DFT results

compound & symmetry & theory & average distance from I to its 22 nearest neighbors [Å] & average distance from Br to its 22 nearest neighbors [Å] \\
\hline
Ca4Bi4O8I3Br & Cm & DFT (PBEsol) & 3.796 & 3.795 \\